Calculated properties

Calculations on Se vacancy in AgBi2Se3Cl (P21/m) (site 2e at 0.69 0.25 0.59, in the growth that favours it most) with r2SCAN+rVV10 with HSE06 band edges (remark: further charges may be stable) yield a defect formation energy of the +2 charge state for EF at the valence band edge of -0.21 eV, a defect formation energy of the +1 charge state for EF at the valence band edge of 0.78 eV and a defect formation energy of the 0 charge state for EF at the valence band edge of 1.03 eV.
Calculations on a Hf vacancy in calcium hafnium oxide (Ca2Hf7O16) (R-3, No. 148) (Wyckoff site 18f, x = 0.0, y = 0.37, z = 0.89, optimal growth conditions for forming this defect) with r2SCAN with HSE06 band edges yield a defect formation energy of the -4 charge state for EF at the valence band edge of 13.34 eV.
Calculations on H at an interstitial site in alpha-boron (R-3m, No. 166) (under the most favorable growth conditions for the defect) with r2SCAN with HSE06 band edges yield a defect formation energy of the +1 charge state for EF at the valence band edge of 1.60 eV, a defect formation energy of the 0 charge state for EF at the valence band edge of 3.13 eV and a defect formation energy of the -1 charge state for EF at the valence band edge of 4.22 eV.
With r2SCAN+rVV10 with HSE06 band edges, we obtain for Ba on the Rb site in rubidium terbium scandium telluride (Rb2TbScTe4) (P2/m, No. 10) (Wyckoff 1e, fractional coordinates (0.5, 0.5, 0), defect formation energy minimized over allowed chemical potentials) a defect formation energy of the +1 charge state for EF at the valence band edge of -0.95 eV and a defect formation energy of the 0 charge state for EF at the valence band edge of 0.71 eV.
With r2SCAN+rVV10 with HSE06 band edges, we obtain for Ag vacancy in Ag2CdGeTe3Se (Cm) (in the growth that favours it most) a defect formation energy of the 0 charge state for EF at the valence band edge of 0.42 eV and a defect formation energy of the -1 charge state for EF at the valence band edge of 0.46 eV.
With r2SCAN+rVV10 with HSE06 band edges, we obtain for N on the Te site in CdInSbTe (R3m, No. 160) (under the most favorable growth conditions for the defect) a defect formation energy of the 0 charge state for EF at the valence band edge of 2.79 eV and a defect formation energy of the -1 charge state for EF at the valence band edge of 2.82 eV.
Calculations on vanadium on the Ca site in CaB2C2 (I4/mcm, No. 140) (under the most favorable growth conditions for the defect) with r2SCAN with HSE06 band edges yield a defect formation energy of the +3 charge state for EF at the valence band edge of 3.55 eV, a defect formation energy of the +2 charge state for EF at the valence band edge of 2.65 eV, a defect formation energy of the +1 charge state for EF at the valence band edge of 2.65 eV and a defect formation energy of the 0 charge state for EF at the valence band edge of 3.10 eV.
Calculations on Tm on the K site in KTP-type potassium germanyl phosphate (under growth conditions most conducive to the defect, on the 4a site at (0.12, 0.78, 0.25)) with r2SCAN with HSE06 band edges (remark: further charges may be stable) yield a defect formation energy of the +2 charge state for EF at the valence band edge of -3.29 eV, a defect formation energy of the +1 charge state for EF at the valence band edge of 1.01 eV and a defect formation energy of the 0 charge state for EF at the valence band edge of 4.53 eV.